Calculated properties

C₁₃H₁₂O₂ [No. 2] / r2SCAN+rVV10 / C11 24.8 GPa / C12 8.0 GPa / C13 11.3 GPa / C22 18.6 GPa / C23 7.0 GPa / C33 24.9 GPa
AlB₆N₄P₃ [No. 160], +3% biaxial strain in (0001), no Poisson relaxation / MACE-MPA-0 (machine-learned potential) / lowest zone-center optical phonon frequency (negative if imaginary) 81.06 cm-1
KBrCl₂ [No. 166] / HSE06 (remark: doubtful) / direction-averaged hole mass m_h (harmonic mean) 2.514 m₀
Al₃Co₄Ti [No. 123] / r2SCAN / D_calc 6.488 g/cm^3 / average nearest-neighbour interatomic distance 2.475 angstrom / lattice parameter a 5.651 angstrom / length of lattice vector c 2.922 angstrom / mean distance between the cobalt site and the 8 closest atoms 2.475 angstrom
PmTlNa₂I₆ [No. 146] / r2SCAN+rVV10 / E_f -1.36 eV atom⁻¹
GaPt₂CaGe [No. 107] / PBEsol / lowest zone-center optical phonon frequency (negative if imaginary) 81.63 cm-1
Ba₄SbOTe [No. 63] / r2SCAN+rVV10 / calculated E_gap with SO coupling 0.00 eV
Hg₃SSeTe [No. 44] / r2SCAN / volume per atom 30.2 Å3/atom